With DFT (r2SCAN), we obtain for a neutral Ru vacancy defect in a sheet of RuS (36-atom supercell) a thickness t measured between outermost atomic centres of 2.504 angstrom, an average outward movement of the atoms coordinating the defect site of 0.014 angstrom and a greatest distance moved by any host atom of 0.069 angstrom.